V2P (Pnma), neutral V vacancy, site 4c at 0.14 0.25 0.56, V-rich
functional: r²SCAN
defect formation energy (no ionic relaxation): 1.68 eV
change in total magnetization: 0.0 Bohr magnetons

Zr2MoO6 (P-1)
functional: r²SCAN+U
shear modulus: 107 GPa
E: 279 GPa

CoAg4Cu3 (Pm)
functional: r²SCAN
density of states within about 0.4 eV of the Fermi energy: 0.332 states/eV per atom
maximum site-projected spin moment: 1.898 Bohr magnetons

AgAlO2 (I-42d), (1 1 2)-oriented surface
functional: r²SCAN
E_surf: 1.50 J m-2

BaZrIr (P4/nmm)
functional: r²SCAN
ħω_p: 2.87 eV
√⟨v_F²⟩: 2.96 ×10⁵ m/s
ρ0 × λ: 19.2 ×10⁻¹⁶ Ω m²
ħω_p,min: 2.45 eV
largest principal value of ωp: 3.05 eV
ρ0λ along the best axis: 17.4 ×10⁻¹⁶ Ω m²

Ga2NAs (P3m1)
functional: HISS
density of states within about 0.2 eV of the Fermi energy: 0.067 states/eV per atom

Tl2PbUSe4 (P2/m)
functional: r²SCAN+rVV10
me*: 1.60 m0

Mg3Sb2 (P-3m1), Ge on Sb's site
functional: the study of a defect (r²SCAN+rVV10, against HSE06's band edges)
formation energy of the defect with the Fermi level at mid-gap, under growth conditions that favour it: 0.43 eV

Zr5BSb3 (P63/mcm)
functional: r²SCAN
remark: metallic, and in good metals electrons carry most of the heat
κe at 300 K (Wiedemann–Franz, PBEsol): 22 W/m·K
ratio of bulk to shear moduli (K/G): 1.54
longitudinal wave speed cL: 5.52 km/s
shear wave velocity: 3.25 km/s
average speed of sound: 3.60 km/s
Debye temp.: 395 K
κ_min: 0.91 W/m·K

CrAlF6 (R-3)
functional: PBEsol+SOC
maximum site-projected spin moment: 2.790 Bohr magnetons
maximum absolute local orbital moment: 0.039 Bohr magnetons

Nd6IrBr10 (P-1)
functional: r²SCAN+rVV10
atomic volume: 33.6 Å^3/atom

Li3TbBi2 (P-3m1)
functional: HSE06
intrinsic thermopower at 300 K: 16 μV K⁻¹
intrinsic thermopower at 600 K: 5 μV K⁻¹
intrinsic thermopower at 900 K: -2 μV K⁻¹

RbKLiAs (P21/m)
functional: PET-OMat-S (machine-learned potential)
atomic volume: 33.0 Å^3/atom

Dy2Ni2Sn (P4/mbm)
functional: r²SCAN, from the optical spectrum
Drude plasma frequency: 4.07 eV

Ni9Ge4B2 (I-42m)
functional: r²SCAN
absorption cross section per particle volume (C_abs/V) for a small sphere immersed in water, 400 to 700 nm: 17 μm²/μm³
absorption cross section per particle volume (C_abs/V) for a small sphere immersed in water, 700 to 1350 nm: 5.0 μm²/μm³

Zr5Pb2B8 (P-3m1)
functional: r²SCAN
K0: 115 GPa

Cu2HgGeTe2Se2 (C2), F on Se's site, in the growth that favours it most
functional: r²SCAN+rVV10 with HSE06 band edges
formation energy for EF in the middle of the band gap: 1.29 eV

BeGeSi29N40 (P1), (1 0 0)-oriented surface
functional: r²SCAN
E_surf: 2.57 J m-2

Ag2P2Se7 (C2/m)
functional: MACE-MPA-0 (machine-learned potential)
enthalpy of formation: 0.11 eV atom⁻¹

Sc2SbSe (P-6m2)
functional: r²SCAN
DOS(EF): 0.45 per eV per atom

Ca2RhIrN2 (Pmmm)
functional: r²SCAN
Ca 3d partial density of states at the Fermi level per eV per Ca atom: 0.15
Rh 4d partial density of states at the Fermi level per eV per Rh atom: 0.70
Ir 5d partial density of states at the Fermi level per eV per Ir atom: 0.62
N 2p partial density of states at the Fermi level per eV per N atom: 0.25

Ti2CrN (P63/mmc)
functional: r²SCAN
enthalpy of formation: -0.88 eV atom⁻¹

Zr12PdZn3 (P4/mmm)
functional: r²SCAN
ħω_p: 2.81 eV
√⟨v_F²⟩: 2.65 ×10⁵ m/s
ρ0 × λ: 18.0 ×10⁻¹⁶ Ω m²
ħω_p,min: 2.31 eV
largest principal value of ωp: 3.03 eV
ρ0λ along the best axis: 15.6 ×10⁻¹⁶ Ω m²

Sr2ScAg3 (P4/mmm)
functional: PET-OMat-S (machine-learned potential)
frequency of the lowest Γ-point optical mode (negative values denote imaginary frequencies): 45.96 1/cm

Ba4Ir3TaO12 (R-3m), T = 300 K
functional: r²SCAN
frequency below which phonons contribute 50% of κL: 60 1/cm
frequency below which phonons contribute 90% of κL: 229 1/cm

Ta4AuHgC2 (P-6m2)
functional: HSE06
remark: doubtful: it includes the strain energy of another functional's geometry
enthalpy of formation: -0.49 eV atom⁻¹

LiAg2Al3O6 (C2/m)
functional: PBEsol
K0: 153 GPa

BaMg2Cl6 (P-31m)
functional: r²SCAN + SOC
spin splitting ΔEVB: 0.00 meV
valence-band spin-splitting coefficient α: 0.00 eV Å
CB spin splitting: 0.00 meV
k-linear conduction-band spin-splitting coefficient: 0.00 eV Å

Sr4SnTe5 (I4)
functional: r²SCAN + SOC
spin splitting ΔEVB: 0.00 meV
CB spin splitting: 13 meV

hexagonal Cr2AlC (0001)/rhombohedral KNdTe2 (10-14) interface
functional: r²SCAN+rVV10
minimum atom–atom distance between film and substrate: 2.61 Å
interface dipole potential: 1.59 eV

Rb6AuBr3Cl2 (C2/m)
functional: HSE06
calculated Eg (direct): 4.10 eV
calculated SOC-corrected band gap: 4.02 eV
calculated smallest direct gap including spin–orbit coupling (SOC): 4.02 eV

EuHI (P4/nmm)
functional: r²SCAN+rVV10
effective mass of conduction electrons within the a–b plane: 0.47 m0
electron effective mass along c: 1.8 m0